Computed values

cubic antimony(III) oxide | HSE06, corrected for spin-orbit coupling | calculated bandgap energy: 4.44 eV [observed: band gap 4.2 eV (senarmontite)]
SnVI4 (C2/m, #12) | HSE06 | calculated bandgap energy: 2.57 eV
Zr2N2Se (P63/mmc, #194) | GW (G0W0@r2SCAN) | calculated bandgap energy: 1.19 eV
NaScGeS4 (Pnma, #62) | r2SCAN+rVV10 | calculated bandgap energy: 1.77 eV